Computed values

Sr₃HfGe₂O₉ [P-3m1] was studied in hybrid DFT (HSE06), where its computed band gap E_g equals 4.3 eV.
rubidium barium fluoride (RbBaF₃) [R3c] was studied in PBE0+SOC, where its computed band gap E_g equals 8.2 eV.
MgVP4O12 [C2/c] was studied in hybrid DFT (HSE06), where its computed band gap E_g equals 3.9 eV.
silver scandium hafnium selenide (Ag₃Sc₃HfSe₈) [R-3m] was studied in hybrid DFT (HSE06), where its computed band gap E_g equals 1.7 eV.
Sr3Ni2Cu2As4 [P-3m1] was studied in hybrid DFT (HSE06), where its computed band gap E_g equals 0.0 eV.
Within hybrid DFT (HSE06), NaLiTcBr6 [P-31c] is found to have a computed band gap E_g of 2.6 eV.
Within DFT (r2SCAN), intermetallic SrCaZn₂In₂ [P-3m1] is found to have a computed band gap E_g of 0.0 eV.
thallium copper gallium fluoride (TlCuGaF₆) [C2] was studied in hybrid DFT (HSE06), where its computed band gap E_g equals 4.1 eV.